| formula | symmetry | system | theory | result |
|---|---|---|---|---|
| VMnGa5 | Cmmm | - | PBEsol+DMFT at 600 K with a fixed double counting | relative DMFT spectral weight of the magnetic ions at the poorer gap edge (taken as 0 for no gap or a gap set by a wide band) 0.00 %; average long-lived magnetic moment of the Mn atoms from DMFT 2.41 μ_B |
| Cr5Co11Ga8 | P-42m | double counting: fixed, kelvin: 600 | PBEsol+DMFT at 600 K with a fixed double counting | relative DMFT spectral weight of the magnetic ions at the poorer gap edge (taken as 0 for no gap or a gap set by a wide band) 0.00 % |
| TaVFe4 | F-43m | double counting: fixed, bands: r2scan, kelvin: 600 | r2SCAN+DMFT at 600 K with a fixed double counting | relative DMFT spectral weight of the magnetic ions at the poorer gap edge (taken as 0 for no gap or a gap set by a wide band) 0.00 % |
| Mn2FeB2 | P4/mbm | double counting: fixed, bands: r2scan, kelvin: 300 | r2SCAN+DMFT at 300 K with a fixed double counting | relative DMFT spectral weight of the magnetic ions at the poorer gap edge (taken as 0 for no gap or a gap set by a wide band) 0.00 % |
| La3Ta2N6 | I4/mmm | - | PBEsol+DMFT at 600 K | relative DMFT spectral weight of the magnetic ions at the poorer gap edge (taken as 0 for no gap or a gap set by a wide band) 0.00 % |
| Rh | - | - | PBEsol+DMFT at 600 K with a fixed double counting | relative DMFT spectral weight of the magnetic ions at the poorer gap edge (taken as 0 for no gap or a gap set by a wide band) 0.00 % |
| Co21Sn2B6 | Fm-3m | - | PBEsol+DMFT at 600 K with a fixed double counting | relative DMFT spectral weight of the magnetic ions at the poorer gap edge (taken as 0 for no gap or a gap set by a wide band) 0.00 %; average long-lived magnetic moment of the Co atoms from DMFT 0.43 μ_B |
| Fe2TaAl | P4/mmm | - | PBEsol+DMFT at 600 K with a fixed double counting | relative DMFT spectral weight of the magnetic ions at the poorer gap edge (taken as 0 for no gap or a gap set by a wide band) 0.00 % |
| HfFe6Ga6 | Immm | u: 5.6, double counting: fixed, bands: pbesol, kelvin: 600 | PBEsol+DMFT at 600 K with U = 5.6 eV and a fixed double counting | relative DMFT spectral weight of the magnetic ions at the poorer gap edge (taken as 0 for no gap or a gap set by a wide band) 0.00 % |
| ZrMnFe | Amm2 | - | PBEsol+DMFT at 600 K with a fixed double counting | relative DMFT spectral weight of the magnetic ions at the poorer gap edge (taken as 0 for no gap or a gap set by a wide band) 0.00 % |
| Cu3FeGaRh3O9 | P3m1 | double counting: following, bands: pbesol, kelvin: 600 | PBEsol+DMFT at 600 K | relative DMFT spectral weight of the magnetic ions at the poorer gap edge (taken as 0 for no gap or a gap set by a wide band) 0.00 % |
| Co3RhBi4 | P-3m1 | double counting: fixed, bands: r2scan, kelvin: 600 | r2SCAN+DMFT at 600 K with a fixed double counting | relative DMFT spectral weight of the magnetic ions at the poorer gap edge (taken as 0 for no gap or a gap set by a wide band) 0.00 % |
| TiCr2AlC2 | P63/mmc | double counting: fixed, bands: r2scan, kelvin: 600 | r2SCAN+DMFT at 600 K with a fixed double counting | relative DMFT spectral weight of the magnetic ions at the poorer gap edge (taken as 0 for no gap or a gap set by a wide band) 0.00 % |
| Hg2Ru2O7 pyrochlore | - | double counting: fixed, bands: pbesol, kelvin: 600 | PBEsol+DMFT at 600 K with a fixed double counting | relative DMFT spectral weight of the magnetic ions at the poorer gap edge (taken as 0 for no gap or a gap set by a wide band) 0.00 % |
| CrHf7N4 | Pm | double counting: following, bands: pbesol, kelvin: 600 | PBEsol+DMFT at 600 K | relative DMFT spectral weight of the magnetic ions at the poorer gap edge (taken as 0 for no gap or a gap set by a wide band) 0.00 % |
| B2 FeCo | - | double counting: fixed, bands: pbesol, kelvin: 600 | PBEsol+DMFT at 600 K with a fixed double counting | relative DMFT spectral weight of the magnetic ions at the poorer gap edge (taken as 0 for no gap or a gap set by a wide band) 0.00 %; average long-lived magnetic moment of the Fe atoms from DMFT 2.40 μ_B |
| Mn3NiP2 | Pmc21 | - | r2SCAN+DMFT at 600 K with a fixed double counting | relative DMFT spectral weight of the magnetic ions at the poorer gap edge (taken as 0 for no gap or a gap set by a wide band) 0.00 % |
| Sc2MoFe3 | P63/mmc | double counting: fixed, bands: r2scan, kelvin: 600 | r2SCAN+DMFT at 600 K with a fixed double counting | relative DMFT spectral weight of the magnetic ions at the poorer gap edge (taken as 0 for no gap or a gap set by a wide band) 0.00 % |
| tetragonal spinel Cu2GeO4 | - | double counting: following, bands: pbesol, kelvin: 600 | PBEsol+DMFT at 600 K | relative DMFT spectral weight of the magnetic ions at the poorer gap edge (taken as 0 for no gap or a gap set by a wide band) 48 % |
| Sr2CuNiN2 | Pmmm | - | PBEsol+DMFT at 600 K | relative DMFT spectral weight of the magnetic ions at the poorer gap edge (taken as 0 for no gap or a gap set by a wide band) 0.00 % |
| Ti2Nb7WSe14S2 | P-6m2 | double counting: fixed, bands: r2scan, kelvin: 600 | r2SCAN+DMFT at 600 K with a fixed double counting | relative DMFT spectral weight of the magnetic ions at the poorer gap edge (taken as 0 for no gap or a gap set by a wide band) 0.00 % |
| Ruddlesden–Popper Sr3V2O7 | - | - | r2SCAN+DMFT at 600 K | relative DMFT spectral weight of the magnetic ions at the poorer gap edge (taken as 0 for no gap or a gap set by a wide band) 0.00 % |
| Ca2Mn3O8 | C2/m | double counting: following, bands: pbesol, kelvin: 600 | PBEsol+DMFT at 600 K | relative DMFT spectral weight of the magnetic ions at the poorer gap edge (taken as 0 for no gap or a gap set by a wide band) 58 %; average long-lived magnetic moment of the Mn atoms from DMFT 2.96 μ_B |
| half-Heusler TiPdSb | - | u: 6.5, double counting: fixed, bands: pbesol, kelvin: 600 | PBEsol+DMFT at 600 K with U = 6.5 eV and a fixed double counting | relative DMFT spectral weight of the magnetic ions at the poorer gap edge (taken as 0 for no gap or a gap set by a wide band) 0.00 % |
| Ti5Mo3Fe11 | P-6m2 | double counting: fixed, bands: pbesol, kelvin: 600 | PBEsol+DMFT at 600 K with a fixed double counting | relative DMFT spectral weight of the magnetic ions at the poorer gap edge (taken as 0 for no gap or a gap set by a wide band) 0.00 % |
| FeGaAl | Pmmm | - | r2SCAN+DMFT at 600 K with a fixed double counting | relative DMFT spectral weight of the magnetic ions at the poorer gap edge (taken as 0 for no gap or a gap set by a wide band) 0.00 % |
| NiPd2Cu | P4/mmm | double counting: fixed, bands: pbesol, kelvin: 600 | PBEsol+DMFT at 600 K with a fixed double counting | relative DMFT spectral weight of the magnetic ions at the poorer gap edge (taken as 0 for no gap or a gap set by a wide band) 0.00 % |
| Ti6O | P-31c | - | r2SCAN+DMFT at 600 K with a fixed double counting | relative DMFT spectral weight of the magnetic ions at the poorer gap edge (taken as 0 for no gap or a gap set by a wide band) 0.00 % |
| TaMn2B4 | Immm | - | PBEsol+DMFT at 600 K with a fixed double counting | relative DMFT spectral weight of the magnetic ions at the poorer gap edge (taken as 0 for no gap or a gap set by a wide band) 0.00 % |
| FeCoCu2Be3 | I4mm | double counting: fixed, bands: r2scan, kelvin: 600 | r2SCAN+DMFT at 600 K with a fixed double counting | relative DMFT spectral weight of the magnetic ions at the poorer gap edge (taken as 0 for no gap or a gap set by a wide band) 0.00 % |
| Ca2Mn2C3 | C2/m | double counting: fixed, bands: pbesol, kelvin: 600 | PBEsol+DMFT at 600 K with a fixed double counting | relative DMFT spectral weight of the magnetic ions at the poorer gap edge (taken as 0 for no gap or a gap set by a wide band) 0.00 % |
| ScVRh2 | Fm-3m | double counting: fixed, bands: r2scan, kelvin: 600 | r2SCAN+DMFT at 600 K with a fixed double counting | relative DMFT spectral weight of the magnetic ions at the poorer gap edge (taken as 0 for no gap or a gap set by a wide band) 0.00 % |